First-principles data

We ran r2SCAN meta-GGA on Zr6AuGa (Pm-3) and found that its volume of the unit cell is 165.8 Å³ and its number of formula units Z is 1.
When BiCu3S3 (P2_12_12_1) is calculated with revPBE+D3 (remark: it relaxed far from the starting structure), the unit cell volume (28 atoms) is 472.1 Å³.
We ran r2SCAN meta-GGA on RhPd3As8 (R-3) and found that its cell volume (hexagonal axes) is 650.2 Å³ and its number of atoms in the cell is 36.
When WGeSi (I4mm) is calculated with DFT (PBEsol), the volume of the unit cell is 84.74 Å³ and the number of formula units Z is 2.
We ran r2SCAN+U on NiCr2GeO6 (R3) and found that its unit cell volume (hexagonal axes, Z = 3) is 290.4 Å³ and its volume per atom is 9.680 Å³.
When Ba4Ga3Si5 (P3m1) is calculated with DFT (PBEsol), the unit cell volume (Z = 1) is 304.3 Å³.
When La2HfZn3In6 (C2/m) is calculated with DFT (PBEsol), the unit cell volume (24 atoms) is 540.9 Å³.
When Mn2FeWO6 (P1) is calculated with r2SCAN+U+rVV10, the unit cell volume (Z = 1) is 112.0 Å³.
We ran r2SCAN meta-GGA on Ti2TaNbCo2Al10 (I4/mmm) and found that its cell volume V is 477.7 Å³ and its number of formula units Z is 2.
We ran DFT (PBEsol) on NaScO2 (R3m) and found that its cell volume (hexagonal axes) is 142.3 Å³ and its number of formula units Z is 3.
When manganese tungstate (P-1) is calculated with r2SCAN meta-GGA (remark: not the ground state), the unit cell volume (Z = 2) is 137.2 Å³ and the volume per atom is 11.44 Å³.
We ran r2SCAN meta-GGA on CdBeSeTe (P3m1) and found that its unit cell volume (Z = 1) is 102.7 Å³.
When CsAcS2 (P6_3/mmc) is calculated with r2SCAN meta-GGA, the cell volume V (8 atoms) is 281.4 Å³.
When RbCaFe2Br8 (P-1) is calculated with r2SCAN+U+rVV10, the unit cell volume (Z = 2) is 781.0 Å³.
When Gd2S3-type scandium oxide is calculated with r2SCAN+D3(BJ)-ATM, the cell volume V (20 atoms) is 204.8 Å³.
When TlIn7Sb24S48 (Cm) is calculated with HSE06+D3, the volume of the unit cell (Z = 2) is 3899 Å³.